We ran r²SCAN+rVV10 on orthorhombic KYGeO4 [No. 62] and found that its total spin moment is 0.00 μB/formula unit.
When orthorhombic Mg2SnS4 [No. 62] is calculated with r²SCAN+rVV10, the total magnetization is 0.00 μB per formula unit.
We ran HSE06 on rhombohedral VFeO3 [No. 161] (remark: other calculations of this phase find no net moment) and found that its magnetic moment is 7.0 μB per formula unit.
When monoclinic CuMn2Ti2O6(OH)4 [No. 14] is calculated with PBE0, the total spin moment is 0.00 μB per formula unit.
We ran HSE06+D3 on matlockite lead chlorofluoride and found that its magnetic moment is 0.00 μB/formula unit.
When SrSn3O2F10 [C2/m] is calculated with r2SCAN, the net magnetic moment is 0.00 μB per formula unit.
We ran r2SCAN on hexagonal TmAl3C3 [No. 194] (remark: 4f moments left out) and found that its total magnetic moment is 0.00 μB/formula unit.
We ran r2SCAN on tetragonal LaFe2Ga2C [No. 123] and found that its magnetic moment is 0.00 μB/formula unit.
When Ca2Ni9Ga8 [R-3m] is calculated with r2SCAN, the total spin moment is 0.00 μB per formula unit.
We ran r²SCAN+rVV10 on tetragonal RbCu6P2 [No. 123] and found that its magnetic moment is 0.00 μB per formula unit.
When C15 lanthanum dialuminide is calculated with BEEF-vdW, the total spin moment per formula unit is 0.00 μB.
When hexagonal LiTlF4 [No. 186] is calculated with r2SCAN, the total magnetic moment per formula unit is 0.00 μB.
We ran r²SCAN+rVV10 on orthorhombic lithium tellurate [No. 65] and found that its magnetic moment per formula unit is 0.00 μB.
We ran r²SCAN+rVV10 on monoclinic CaBeB2O5 [No. 5] and found that its total spin moment is 0.00 μB/formula unit.
We ran optPBE-vdW on monoclinic CoPt2Ni [No. 12] (remark: another spin order may be lower) and found that its magnetic moment is 3.44 μB/formula unit.
When monoclinic ZrWTe4 [No. 8] is calculated with r²SCAN+rVV10, the net magnetic moment is 0.00 μB per formula unit.
We ran mBJ on wolframite-type iron(III) niobate (remark: other calculations of this phase find no net moment) and found that its total magnetization is 5.00 μB per formula unit.
When hexagonal Zr6MnTe2 [No. 189] is calculated with PBE, the net moment is 1.49 μB/formula unit.
When monoclinic Fe2Te [No. 12] is calculated with r2SCAN (remark: another spin order may be lower), the magnetic moment per formula unit is 5.73 μB.
When orthorhombic Ta6AuC4Sb [No. 59] is calculated with r2SCAN, the total spin moment is 0.00 μB per formula unit.
We ran r2SCAN on tetragonal HgCd2 [No. 139] and found that its magnetic moment per formula unit is 0.00 μB.
When trigonal barium hydrosulfide [No. 164] is calculated with r²SCAN+rVV10, the total magnetic moment is 0.00 μB/formula unit.
We ran r2SCAN on monoclinic LiLaGeS4 [No. 4] and found that its total magnetic moment is 0.00 μB/formula unit.
When low-temperature NaTiSi2O6 pyroxene is calculated with r²SCAN+U, the net moment is 0.00 μB/formula unit.
We ran r2SCAN on tetragonal ErMo2Al4 [No. 139] (remark: 4f moments left out) and found that its magnetic moment is 0.00 μB/formula unit.
We ran r²SCAN+rVV10 on trigonal sodium hexachlorotitanate [No. 164] and found that its net magnetic moment per f.u. is 0.00 μB.
When triclinic PtS2Cl6 [No. 2] is calculated with r²SCAN+D4, the net moment is 0.00 μB/formula unit.
We ran r2SCAN on perovskite CaMoO3 and found that its total magnetization is 0.00 μB per formula unit.
We ran PBEsol+SOC on hexagonal FeCo3 [No. 187] and found that its magnetic moment per formula unit is 6.90 μB.
When tetragonal PrSbTe [No. 129] is calculated with r²SCAN+rVV10 (remark: 4f moments left out), the total spin moment is 0.00 μB/formula unit.
We ran r²SCAN+U on Cs2AcPu3O12 [C2/m] and found that its magnetic moment per formula unit is 5.00 μB.
We ran r2SCAN on tetragonal Sc5Co2As [No. 140] and found that its total spin moment per formula unit is 0.00 μB.